Simulation summary

[r2SCAN] K3Sr3OsO8 [R-3m, rhombohedral]: distance between the nearest osmium and oxygen atoms = 1.91 Å, distance between the nearest strontium and oxygen atoms = 2.41 Å, distance between the nearest potassium and oxygen atoms = 2.75 Å
[r²SCAN with HSE06 band edges] hexagonal yttrium oxysulfide, S vacancy defect (Vac(S)), at the chemical potential limit most favorable to the defect (remark: further charges may be stable): defect formation energy at mid-gap = -0.56 eV
[r2SCAN] Ba2PdGa2, (001)-cut slab, film thickness ~11 Å, plane indexed on the ordered lattice: density of states within about 0.2 eV of the Fermi energy = 0.753 states/eV per atom
[HSE06] AgZn2AlS4 [I-42m, tetragonal]: calculated direct band gap = 3.10 eV